According to r2SCAN+rVV10, InBi in P4/nmm has a conventional cell volume of 122.0 Å³ and a number of formula units Z of 2.
According to r2SCAN+U+rVV10, 2H-AlCuO2 in No. 194 has a conventional cell volume (Z = 2) of 78.88 Å³.
According to DFT (r2SCAN), Pt3Ni4 in C2/m has a conventional cell volume (Z = 2) of 179.3 Å³.
According to DFT (LDA), rhombohedral CsAsTe2 in No. 160 has a conventional cell volume (hexagonal axes) of 397.2 Å³ and a number of atoms in the cell of 12.
At the DFT-PBE level, tetragonal B2S2Te in No. 109 shows a conventional cell volume of 341.4 Å³, a number of formula units Z of 4 and a volume per atom of 17.07 Å³.
At the HSEsol level, triclinic Al8In3ScSb12 in No. 1 shows a conventional cell volume (Z = 1) of 730.6 Å³.
According to hybrid DFT (HSE06), orthorhombic V2Ta4Ge5 in No. 72 has a conventional cell volume of 673.2 Å³ and a number of atoms in the cell of 44.
According to DFT-PBEsol, alpha-cristobalite SiO2 has a conventional cell volume (Z = 4) of 179.2 Å³ and a volume per atom of 14.93 Å³.
At the SCAN level, InAlP2 in I-42d shows a conventional cell volume of 364.0 Å³ and a number of formula units Z of 4.
At the optB88-vdW level, orthorhombic GeSiO4 in No. 65 shows a conventional cell volume of 106.6 Å³, a number of formula units Z of 2 and a volume per atom of 8.881 Å³.
According to DFT (r2SCAN), orthorhombic LaPb4CsF12 in No. 65 has a conventional cell volume of 652.7 Å³ and a number of atoms in the cell of 36.
At the r2SCAN+rVV10 level, rhombohedral HfTlTe2 in No. 166 shows a conventional cell volume (hexagonal axes) of 367.8 Å³ and a number of formula units Z of 3.
According to MACE-MPA-0 (machine-learned potential), monoclinic Ta2HfMgO8 in No. 3 has a conventional cell volume of 142.9 Å³ and a number of atoms in the cell of 12.
According to hybrid DFT (HSE06), tetragonal NbScO4 in No. 80 has a conventional cell volume (Z = 8) of 569.8 Å³.
At the MACE-MPA-0 (machine-learned potential) level, triclinic ordered Ge0.5Sn0.25Si0.25O2 in No. 1 shows a conventional cell volume of 217.1 Å³ and a number of atoms in the cell of 12.
At the r2SCAN+rVV10 level, K2PtTeS in Imm2 shows a conventional cell volume (Z = 2) of 277.3 Å³.